Calculated properties

We ran r²SCAN on a-Co64Zr17B12Fe7 (remark: a learned potential made the glass; this method failed its lab check) and found that its vibrational thermal conductivity κ_vib (300 K) is 0.76 W m-1 K-1.